Simulation summary

compound	space group	case	method	remark	γ_surf [J/m²]
Sc4Ir2Si	R-3m	(11-20) surface, 11.3 Å film	r2SCAN+SOC	doubtful: it includes the strain energy of another functional's geometry	1.5
(10-10) Y₃RhGa₃Sn₂ surface	P-62m, hexagonal	thickness t = 18.6 Å	r2SCAN+SOC	doubtful: it includes the strain energy of another functional's geometry	0.9
(100) Ba₃P₃N₇ surface	P2/c, monoclinic	terminated by half a plane of Ba over N	r2SCAN meta-GGA	-	0.9
(310) Ba₄PdAs₂ surface	I-42d, tetragonal	-	r2SCAN+rVV10	may be polar	0.7
BeSiO3	Cc	(010) surface	r2SCAN meta-GGA	-	1.3
LiHTeO4	Pc	(010) surface	r2SCAN+rVV10	-	0.6
SrCdO2	Pnma	(101) surface	r2SCAN meta-GGA	-	1.1
(100) RaAg₂SiSe₄ surface	I222, orthorhombic	thickness t = 10.3 Å	PET-MAD-S 1.6+D3(BJ) (machine-learned potential)	doubtful	0.5
(102) ZrTiN surface	Pmmn, orthorhombic	-	r2SCAN meta-GGA	-	1.6
(112) CrVO4-type indium phosphate surface	-	-	r2SCAN meta-GGA	-	0.7
Zr4Ir	I4/m	(231) surface	r2SCAN+rVV10	-	2.0
(210) Mo₂MnB₂ surface	P4/mbm, tetragonal	-	r2SCAN meta-GGA	-	3.2